Simulation summary

When FeCoGaSi (#216) is calculated with DFT-r2SCAN, the energy above the hull (EAH) is 139 meV atom⁻¹, the atomization energy per atom is 4.39 eV/atom, the total density of states (TDOS) at EF is 0.21 per eV per atom, the bare Sommerfeld coefficient is 1.92 mJ/(mol K²) and the density is 8.02 g cm⁻³.
We ran PBEsol+DMFT on Fe9Se7S (#216) and found that its electronic specific heat coefficient Cel/T is 531.9 mJ/(mol K²).
When NaY(SO4)2 (sodium yttrium double sulfate) (#11) is calculated with DFT-r2SCAN, the isochoric heat capacity CV at T = 50 K is 41 J/(mol K), the isochoric heat capacity CV at T = 100 K is 97 J/(mol K), the isochoric heat capacity CV at T = 200 K is 158 J/(mol K), the isochoric heat capacity CV at T = 298 K is 197 J/(mol K), the isochoric heat capacity CV at T = 600 K is 257 J/(mol K) and the isochoric heat capacity CV at T = 1000 K is 282 J/(mol K).
We ran DFT-r2SCAN on Hf2Fe5AlB2 (P4/mbm) and found that its energy above the hull (EAH) is 164 meV atom⁻¹, its atomization energy per atom is 5.51 eV/atom, its total density of states (TDOS) at EF is 0.61 per eV per atom, its bare Sommerfeld coefficient is 14.5 mJ/(mol K²), its density is 9.81 g cm⁻³ and its heat of formation with spin-orbit effects included is -0.313 eV/atom.
We ran DFT-r2SCAN on MgCo3B2 (#181) and found that its energy above the hull (EAH) is 8 meV atom⁻¹, its atomization energy per atom is 4.91 eV/atom, its total density of states (TDOS) at EF is 0.34 per eV per atom, its bare Sommerfeld coefficient is 4.74 mJ/(mol K²) and its density is 6.27 g cm⁻³.
We ran DFT-r2SCAN on the Cu3Sn-based alloy with site fractions of 6/30 Au on the Cu sublattice and 2/10 Ga on the Sn sublattice and found that its volumetric change from elements to compound is -7.62 %, its enthalpy of formation from the elements is -0.0259 eV/atom and its energy relative to competing phases is 0.057 eV/atom.
When La3FeSb (#221) is calculated with r2SCAN+rVV10, the energy above the hull (EAH) is 174 meV atom⁻¹, the atomization energy per atom is 4.56 eV/atom, the total density of states (TDOS) at EF is 0.70 per eV per atom, the bare Sommerfeld coefficient is 8.25 mJ/(mol K²), the density is 7.05 g cm⁻³ and the heat of formation with spin-orbit effects included is -0.479 eV/atom.
We ran r2SCAN+rVV10 on Cu5Sn2Te7 (#5) and found that its energy above the hull (EAH) is 0.0 meV atom⁻¹, its atomization energy per atom is 3.38 eV/atom, its total density of states (TDOS) at EF is 0.28 per eV per atom, its bare Sommerfeld coefficient is 9.2 mJ/(mol K²), its density is 6.23 g cm⁻³ and its heat of formation with spin-orbit effects included is -0.156 eV/atom.